Calculated properties

formula; space group; case; functional; result
Y2Ni3MnGe4; #115; (001) in-plane biaxial strain of -1.6%; r2SCAN; "N(E) within ~0.2 eV of E_F 0.447 states/eV per atom; highest spin magnetic moment among all atomic sites 3.658 Bohr magnetons; mean in-plane stress (negative in compression) -2.744 GPa"
CrReAl; I4mm; -; r2SCAN; formation energy per atom -0.16 eV per atom